Calculated properties

Crystal & Space group & Functional & Remark & Result \\
\hline
Fe$_3$Rh$_2$Ga$_3$ & R3m & r2SCAN meta-GGA & - & unit cell volume (hexagonal axes) 313.9 Å³; number of atoms in the cell 24 \\
KAgO & I4/mmm & DFT (PBEsol) & - & unit cell volume 518.9 Å³; number of formula units Z 8 \\
AgAuIn$_4$ & I422 & HSE03 & - & unit cell volume 270.9 Å³; number of formula units Z 2 \\
ordered Sc$_{0.75}$In$_{0.25}$N & C2/m & SevenNet-l3i5 (machine-learned potential) & - & unit cell volume (16 atoms) 190.8 Å³ \\
Ca$_3$Cd$_2$Sb$_4$ & C2/m & DFT-LDA & - & unit cell volume (18 atoms) 477.2 Å³; volume per atom 26.51 Å³ \\
Cu$_2$SnS$_2$Te & Imm2 & r2SCAN meta-GGA & - & unit cell volume (Z = 2) 270.9 Å³ \\
Ca3Mg2 & P4/mbm & DFT (PBE) & - & unit cell volume (Z = 2) 348.3 Å³ \\
V$_5$Co & P4/mmm & r2SCAN meta-GGA & - & unit cell volume (6 atoms) 75.77 Å³ \\
CaAgO2 & P4/mmm & DFT (PBEsol) & - & unit cell volume (4 atoms) 50.99 Å³ \\
Ba$_2$GaTaO$_6$ & R$\bar{3}$m & r2SCAN meta-GGA & - & unit cell volume (hexagonal axes, 60 atoms) 793.8 Å³ \\
TaSi$_3$C$_2$Ge$_2$ & P3m1 & DFT (PBE) & - & unit cell volume 115.9 Å³; number of formula units Z 1; volume per atom 14.49 Å³ \\
Ti$_3$Mo & Cmcm & PET-OMAD-S (machine-learned potential) & - & unit cell volume (Z = 4) 254.4 Å³ \\
PuPt$_2$ & Fd$\bar{3}$m & HISS & - & unit cell volume (24 atoms) 449.8 Å³; volume per atom 18.74 Å³ \\
Zr$_2$AgIn & Pmmm & LAK & - & unit cell volume 89.04 Å³; number of formula units Z 1; volume per atom 22.26 Å³ \\
Ba2Cu2HfSe5 & C2/m & r²SCAN+rVV10 & - & unit cell volume (20 atoms) 491.8 Å³ \\
L12 Fe$_3$Ge & - & r2SCAN meta-GGA & - & unit cell volume 49.08 Å³; number of atoms in the cell 4 \\
VTi2SiC4 & P3m1 & DFT (PBEsol) & - & unit cell volume 94.02 Å³; number of formula units Z 1; volume per atom 11.75 Å³ \\
alpha-PbBiVO$_5$ & - & r2SCAN meta-GGA & - & unit cell volume 258.6 Å³; number of formula units Z 2; volume per atom 16.16 Å³ \\
cotunnite (PbCl$_2$) & - & SevenNet-l3i5 (machine-learned potential) & - & unit cell volume 338.8 Å³; number of atoms in the cell 12 \\
Ti$_2$RuO & Cmcm & r2SCAN meta-GGA & - & unit cell volume 1195 Å³; number of atoms in the cell 96 \\
antiperovskite Rb$_3$AuO & - & r2SCAN meta-GGA & - & unit cell volume 167.2 Å³; number of atoms in the cell 5 \\
ordered AlP$_{0.5}$As$_{0.25}$Sb$_{0.25}$ & R3m & r²SCAN+rVV10 & - & unit cell volume (hexagonal axes) 552.2 Å³; number of atoms in the cell 24; volume per atom 23.01 Å³ \\
Na3Mn2BiO6 & C2/m & r2SCAN meta-GGA & - & unit cell volume 292.7 Å³; number of formula units Z 2 \\
HfZr$_5$GaBi$_2$ & Amm2 & MS1 & - & unit cell volume 403.8 Å³; number of atoms in the cell 18 \\
ZrO & P4/nmm & PET-OMat-S (machine-learned potential) & - & unit cell volume 52.07 Å³; number of atoms in the cell 4; volume per atom 13.02 Å³ \\
BaC$_2$O$_4$·H$_2$O & C2/m & DFT (PBE) & - & unit cell volume (Z = 4) 490.0 Å³; volume per atom 12.25 Å³ \\
Fe$_4$Pd & I4/mmm & PET-OMat-S (machine-learned potential) & - & unit cell volume 126.5 Å³; number of formula units Z 2; volume per atom 12.65 Å³ \\
TiFeCoAl & F$\bar{4}$3m & r2SCAN meta-GGA & - & unit cell volume 191.2 Å³; number of atoms in the cell 16; volume per atom 11.95 Å³ \\
ScInO$_3$ & P6$_3$/mmc & r2SCAN meta-GGA & - & unit cell volume (10 atoms) 128.0 Å³ \\
Sr$_6$FeCoC$_8$ & P$\bar{1}$ & r2SCAN meta-GGA & doubtful & unit cell volume 291.6 Å³; number of formula units Z 1 \\
KMo$_2$O$_4$ & P$\bar{1}$ & r2SCAN meta-GGA & - & unit cell volume (14 atoms) 193.1 Å³ \\
CaZn3Te4 & I-42m & HSE06 hybrid DFT & - & unit cell volume 521.0 Å³; number of formula units Z 2 \\